- tetragonal scandium nickel platinum silicide Sc2NiPt3Si4 (space group P-4m2): r2SCAN volume of the conventional unit cell (10 atoms) 156.1 Å³, volume per atom 15.61 Å³